DFT results

| Formula | Symmetry | Case | Theory | Remark | Result |
|---|---|---|---|---|---|
| La2Ag2O2SeS | P4mm | electrons | HSE06+SOC | - | thermoelectric power at 600 K and a carrier density of 1e+18 cm⁻³ -444 μV K⁻¹; thermoelectric power at 600 K and a carrier density of 1e+19 cm⁻³ -251 μV K⁻¹; thermoelectric power at 600 K and a carrier density of 1e+20 cm⁻³ -94 μV K⁻¹ |
| Bi2SeS2 | Immm | holes | r²SCAN+SOC | The undoped crystal's own electrons and holes change the coefficient by 10 μV/K or more up to 10¹⁹ per cm³ at 600 K and up to 10²⁰ at 900 K, and the second set's often at heavier doping and lower temperature too. Those values, of which some even have their sign reversed, hang on the gap, and on giving electrons and holes the same relaxation time. r2SCAN usually makes a gap too narrow. HSE06 gives these bands a gap of 0.41 eV | thermoelectric power at 600 K and a carrier density of 1e+18 cm⁻³ 66 μV K⁻¹; thermoelectric power at 600 K and a carrier density of 1e+19 cm⁻³ 344 μV K⁻¹; thermoelectric power at 600 K and a carrier density of 1e+20 cm⁻³ 210 μV K⁻¹; thermoelectric power at 600 K and a carrier density of 1e+21 cm⁻³ 76 μV K⁻¹ |
| Li5GaS4 | P21/m | electrons | r²SCAN+SOC | - | thermoelectric power at 600 K and a carrier density of 1e+18 cm⁻³ -529 μV K⁻¹; thermoelectric power at 600 K and a carrier density of 1e+19 cm⁻³ -333 μV K⁻¹; thermoelectric power at 600 K and a carrier density of 1e+20 cm⁻³ -158 μV K⁻¹; thermoelectric power at 600 K and a carrier density of 1e+21 cm⁻³ -68 μV K⁻¹ |
| beta-BaZr(PO$_{4}$)$_{2}$ | - | electrons in the conduction band | HSE06+SOC | - | thermoelectric power at 600 K and a carrier density of 1e+18 cm⁻³ -581 μV K⁻¹; thermoelectric power at 600 K and a carrier density of 1e+19 cm⁻³ -384 μV K⁻¹; thermoelectric power at 600 K and a carrier density of 1e+20 cm⁻³ -197 μV K⁻¹; thermoelectric power at 600 K and a carrier density of 1e+21 cm⁻³ -57 μV K⁻¹ |
| Ag2CdGeS4 | Pna21 | holes | r²SCAN+SOC | - | thermoelectric power at 600 K and a carrier density of 1e+18 cm⁻³ 708 μV K⁻¹; thermoelectric power at 600 K and a carrier density of 1e+19 cm⁻³ 510 μV K⁻¹; thermoelectric power at 600 K and a carrier density of 1e+20 cm⁻³ 315 μV K⁻¹; thermoelectric power at 600 K and a carrier density of 1e+21 cm⁻³ 139 μV K⁻¹ |
| InGeO$_{3}$ | C2/c | electrons in the conduction band | r²SCAN+SOC | - | thermoelectric power at 600 K and a carrier density of 1e+18 cm⁻³ -718 μV K⁻¹; thermoelectric power at 600 K and a carrier density of 1e+19 cm⁻³ -520 μV K⁻¹; thermoelectric power at 600 K and a carrier density of 1e+20 cm⁻³ -322 μV K⁻¹; thermoelectric power at 600 K and a carrier density of 1e+21 cm⁻³ -135 μV K⁻¹ |
| MgF$_{2}$ | Pbcn | holes | HSE06+SOC | The holes are so heavy that they may hop rather than move in bands, which the calculation assumes | thermoelectric power at 600 K and a carrier density of 1e+18 cm⁻³ 901 μV K⁻¹; thermoelectric power at 600 K and a carrier density of 1e+19 cm⁻³ 703 μV K⁻¹; thermoelectric power at 600 K and a carrier density of 1e+20 cm⁻³ 505 μV K⁻¹; thermoelectric power at 600 K and a carrier density of 1e+21 cm⁻³ 311 μV K⁻¹ |
| Cu$_{2}$CdSiSe$_{2}$S$_{2}$ | Fmm2 | electrons in the conduction band | HSE06+SOC | - | thermoelectric power at 600 K and a carrier density of 1e+18 cm⁻³ -374 μV K⁻¹; thermoelectric power at 600 K and a carrier density of 1e+19 cm⁻³ -188 μV K⁻¹; thermoelectric power at 600 K and a carrier density of 1e+20 cm⁻³ -64 μV K⁻¹ |
| LiIn(IO$_{3}$)$_{4}$ | P$\bar{1}$ | electrons in the conduction band | r²SCAN+SOC | - | thermoelectric power at 600 K and a carrier density of 1e+18 cm⁻³ -660 μV K⁻¹; thermoelectric power at 600 K and a carrier density of 1e+19 cm⁻³ -462 μV K⁻¹; thermoelectric power at 600 K and a carrier density of 1e+20 cm⁻³ -267 μV K⁻¹; thermoelectric power at 600 K and a carrier density of 1e+21 cm⁻³ -95 μV K⁻¹ |
| BaSn$_{2}$S$_{3}$ | P2$_{1}$/m | holes | HSE06+SOC | - | thermoelectric power at 600 K and a carrier density of 1e+18 cm⁻³ 547 μV K⁻¹; thermoelectric power at 600 K and a carrier density of 1e+19 cm⁻³ 350 μV K⁻¹; thermoelectric power at 600 K and a carrier density of 1e+20 cm⁻³ 163 μV K⁻¹ |
| Sr4CaO5 | I4/m | electrons | HSE06+SOC | - | thermoelectric power at 600 K and a carrier density of 1e+18 cm⁻³ -608 μV K⁻¹; thermoelectric power at 600 K and a carrier density of 1e+19 cm⁻³ -410 μV K⁻¹; thermoelectric power at 600 K and a carrier density of 1e+20 cm⁻³ -219 μV K⁻¹; thermoelectric power at 600 K and a carrier density of 1e+21 cm⁻³ -67 μV K⁻¹ |
| matlockite-type BaClF | P4/nmm | electrons | r²SCAN+SOC | - | thermoelectric power at 600 K and a carrier density of 1e+18 cm⁻³ -514 μV K⁻¹; thermoelectric power at 600 K and a carrier density of 1e+19 cm⁻³ -318 μV K⁻¹; thermoelectric power at 600 K and a carrier density of 1e+20 cm⁻³ -139 μV K⁻¹ |
| GaGeO$_{3}$ | P$\bar{3}$1m | electrons in the conduction band | HSE06+SOC | - | thermoelectric power at 600 K and a carrier density of 1e+18 cm⁻³ -430 μV K⁻¹; thermoelectric power at 600 K and a carrier density of 1e+19 cm⁻³ -237 μV K⁻¹; thermoelectric power at 600 K and a carrier density of 1e+20 cm⁻³ -84 μV K⁻¹ |
| tolovkite (IrSbS) | P2$_{1}$3 | holes | HSE06+SOC | - | thermoelectric power at 600 K and a carrier density of 1e+18 cm⁻³ 638 μV K⁻¹; thermoelectric power at 600 K and a carrier density of 1e+19 cm⁻³ 440 μV K⁻¹; thermoelectric power at 600 K and a carrier density of 1e+20 cm⁻³ 248 μV K⁻¹; thermoelectric power at 600 K and a carrier density of 1e+21 cm⁻³ 92 μV K⁻¹ |
| HfGeTe | P4/nmm | holes | HSE06+SOC | - | thermoelectric power at 600 K and a carrier density of 1e+21 cm⁻³ 1 μV K⁻¹ |
| Cs$_{2}$RbBiF$_{6}$ | Fm$\bar{3}$m | electrons in the conduction band | HSE06+SOC | The electrons are so heavy that they may hop rather than move in bands, which the calculation assumes | thermoelectric power at 600 K and a carrier density of 1e+18 cm⁻³ -793 μV K⁻¹; thermoelectric power at 600 K and a carrier density of 1e+19 cm⁻³ -594 μV K⁻¹; thermoelectric power at 600 K and a carrier density of 1e+20 cm⁻³ -395 μV K⁻¹; thermoelectric power at 600 K and a carrier density of 1e+21 cm⁻³ -187 μV K⁻¹ |
| AuGaO$_{2}$ | R$\bar{3}$m | holes | HSE06+SOC | - | thermoelectric power at 600 K and a carrier density of 1e+18 cm⁻³ 674 μV K⁻¹; thermoelectric power at 600 K and a carrier density of 1e+19 cm⁻³ 476 μV K⁻¹; thermoelectric power at 600 K and a carrier density of 1e+20 cm⁻³ 284 μV K⁻¹; thermoelectric power at 600 K and a carrier density of 1e+21 cm⁻³ 126 μV K⁻¹ |
| hexagonal WSi2 | P6222 | electrons | r²SCAN+SOC | The undoped crystal's own electrons and holes change the coefficient by 10 μV/K or more up to 10¹⁹ per cm³ at 300 K, up to 10²⁰ at 600 K and up to 10²⁰ at 900 K, and the second set's often at heavier doping and lower temperature too. Those values, of which some even have their sign reversed, hang on the gap, and on giving electrons and holes the same relaxation time. HSE06 gives these bands a gap of 0.41 eV | thermoelectric power at 600 K and a carrier density of 1e+18 cm⁻³ -15 μV K⁻¹; thermoelectric power at 600 K and a carrier density of 1e+19 cm⁻³ -58 μV K⁻¹; thermoelectric power at 600 K and a carrier density of 1e+20 cm⁻³ -189 μV K⁻¹; thermoelectric power at 600 K and a carrier density of 1e+21 cm⁻³ -117 μV K⁻¹ |
| TlHg$_{5}$Cl$_{11}$ | C2/m | electrons in the conduction band | HSE06+SOC | - | thermoelectric power at 600 K and a carrier density of 1e+18 cm⁻³ -537 μV K⁻¹; thermoelectric power at 600 K and a carrier density of 1e+19 cm⁻³ -340 μV K⁻¹; thermoelectric power at 600 K and a carrier density of 1e+20 cm⁻³ -157 μV K⁻¹ |
| Bi12SnO20 | I23 | electrons | HSE06+SOC | - | thermoelectric power at 600 K and a carrier density of 1e+18 cm⁻³ -630 μV K⁻¹; thermoelectric power at 600 K and a carrier density of 1e+19 cm⁻³ -433 μV K⁻¹; thermoelectric power at 600 K and a carrier density of 1e+20 cm⁻³ -240 μV K⁻¹; thermoelectric power at 600 K and a carrier density of 1e+21 cm⁻³ -77 μV K⁻¹ |
| BaSb$_{3}$ | C2/m | electrons in the conduction band | HSE06+SOC | - | thermoelectric power at 600 K and a carrier density of 1e+18 cm⁻³ 4 μV K⁻¹; thermoelectric power at 600 K and a carrier density of 1e+19 cm⁻³ 3 μV K⁻¹; thermoelectric power at 600 K and a carrier density of 1e+20 cm⁻³ -3 μV K⁻¹; thermoelectric power at 600 K and a carrier density of 1e+21 cm⁻³ -54 μV K⁻¹ |
| beta-Ba(OH)$_{2}$ | - | holes | r²SCAN+SOC | The holes are so heavy that they may hop rather than move in bands, which the calculation assumes | thermoelectric power at 600 K and a carrier density of 1e+18 cm⁻³ 771 μV K⁻¹; thermoelectric power at 600 K and a carrier density of 1e+19 cm⁻³ 572 μV K⁻¹; thermoelectric power at 600 K and a carrier density of 1e+20 cm⁻³ 375 μV K⁻¹; thermoelectric power at 600 K and a carrier density of 1e+21 cm⁻³ 185 μV K⁻¹ |
| Ag$_{2}$Si$_{2}$O$_{5}$ | Pbcn | holes | HSE06+SOC | - | thermoelectric power at 600 K and a carrier density of 1e+18 cm⁻³ 770 μV K⁻¹; thermoelectric power at 600 K and a carrier density of 1e+19 cm⁻³ 572 μV K⁻¹; thermoelectric power at 600 K and a carrier density of 1e+20 cm⁻³ 374 μV K⁻¹; thermoelectric power at 600 K and a carrier density of 1e+21 cm⁻³ 180 μV K⁻¹ |
| alpha-LiAlH$_{4}$ | - | electrons in the conduction band | r²SCAN+SOC | - | thermoelectric power at 600 K and a carrier density of 1e+18 cm⁻³ -658 μV K⁻¹; thermoelectric power at 600 K and a carrier density of 1e+19 cm⁻³ -461 μV K⁻¹; thermoelectric power at 600 K and a carrier density of 1e+20 cm⁻³ -272 μV K⁻¹; thermoelectric power at 600 K and a carrier density of 1e+21 cm⁻³ -121 μV K⁻¹ |
| half-Heusler ZrCoBi | - | electrons in the conduction band | HSE06+SOC | - | thermoelectric power at 600 K and a carrier density of 1e+18 cm⁻³ -720 μV K⁻¹; thermoelectric power at 600 K and a carrier density of 1e+19 cm⁻³ -522 μV K⁻¹; thermoelectric power at 600 K and a carrier density of 1e+20 cm⁻³ -324 μV K⁻¹; thermoelectric power at 600 K and a carrier density of 1e+21 cm⁻³ -139 μV K⁻¹ |
| cubic antiperovskite Na$_{3}$OCl | - | electrons in the conduction band | HSE06+SOC | - | thermoelectric power at 600 K and a carrier density of 1e+18 cm⁻³ -461 μV K⁻¹; thermoelectric power at 600 K and a carrier density of 1e+19 cm⁻³ -267 μV K⁻¹; thermoelectric power at 600 K and a carrier density of 1e+20 cm⁻³ -102 μV K⁻¹ |
| BiSb$_{3}$Te$_{6}$ | R3m | holes | r²SCAN+SOC | The undoped crystal's own electrons and holes change the coefficient by 10 μV/K or more up to 10¹⁹ per cm³ at 300 K, up to 10¹⁹ at 600 K and up to 10²⁰ at 900 K, and the second set's often at heavier doping and lower temperature too. Those values hang on the gap, and on giving electrons and holes the same relaxation time. r2SCAN usually makes a gap too narrow. HSE06 gives these bands a gap of 0.13 eV | thermoelectric power at 600 K and a carrier density of 1e+18 cm⁻³ 91 μV K⁻¹; thermoelectric power at 600 K and a carrier density of 1e+19 cm⁻³ 148 μV K⁻¹; thermoelectric power at 600 K and a carrier density of 1e+20 cm⁻³ 166 μV K⁻¹ |
| LaAuGe | P6$_{3}$mc | electrons in the conduction band | r²SCAN+SOC | The undoped crystal's own electrons and holes change the coefficient by 10 μV/K or more up to 10²¹ per cm³ at 300 K, up to 10²¹ at 600 K and up to 10²¹ at 900 K, and the second set's often at heavier doping and lower temperature too. Those values hang on the overlap, and on giving electrons and holes the same relaxation time. r2SCAN can close a real gap | thermoelectric power at 600 K and a carrier density of 1e+19 cm⁻³ -9 μV K⁻¹; thermoelectric power at 600 K and a carrier density of 1e+20 cm⁻³ -12 μV K⁻¹; thermoelectric power at 600 K and a carrier density of 1e+21 cm⁻³ -30 μV K⁻¹ |
| Ba$_{2}$Cu$_{2}$S$_{3}$ | C2/m | holes | HSE06+SOC | - | thermoelectric power at 600 K and a carrier density of 1e+18 cm⁻³ 683 μV K⁻¹; thermoelectric power at 600 K and a carrier density of 1e+19 cm⁻³ 485 μV K⁻¹; thermoelectric power at 600 K and a carrier density of 1e+20 cm⁻³ 290 μV K⁻¹; thermoelectric power at 600 K and a carrier density of 1e+21 cm⁻³ 126 μV K⁻¹ |
| KAsF$_{6}$ | R$\bar{3}$ | holes | r²SCAN+SOC | The holes are so heavy that they may hop rather than move in bands, which the calculation assumes | thermoelectric power at 600 K and a carrier density of 1e+18 cm⁻³ 868 μV K⁻¹; thermoelectric power at 600 K and a carrier density of 1e+19 cm⁻³ 670 μV K⁻¹; thermoelectric power at 600 K and a carrier density of 1e+20 cm⁻³ 472 μV K⁻¹; thermoelectric power at 600 K and a carrier density of 1e+21 cm⁻³ 276 μV K⁻¹ |
| TbVO$_{4}$ | I4$_{1}$/amd | electrons in the conduction band | HSE06 | - | thermoelectric power at 600 K and a carrier density of 1e+18 cm⁻³ -597 μV K⁻¹; thermoelectric power at 600 K and a carrier density of 1e+19 cm⁻³ -399 μV K⁻¹; thermoelectric power at 600 K and a carrier density of 1e+20 cm⁻³ -209 μV K⁻¹; thermoelectric power at 600 K and a carrier density of 1e+21 cm⁻³ -68 μV K⁻¹ |
| SrNi$_{2}$S$_{4}$ | P2$_{1}$/m | electrons in the conduction band | r²SCAN+SOC | The undoped crystal's own electrons and holes change the coefficient by 10 μV/K or more up to 10¹⁸ per cm³ at 600 K and up to 10¹⁹ at 900 K, and the second set's often at heavier doping and lower temperature too. Those values hang on the gap, and on giving electrons and holes the same relaxation time. r2SCAN usually makes a gap too narrow | thermoelectric power at 600 K and a carrier density of 1e+18 cm⁻³ -544 μV K⁻¹; thermoelectric power at 600 K and a carrier density of 1e+19 cm⁻³ -396 μV K⁻¹; thermoelectric power at 600 K and a carrier density of 1e+20 cm⁻³ -205 μV K⁻¹; thermoelectric power at 600 K and a carrier density of 1e+21 cm⁻³ -58 μV K⁻¹ |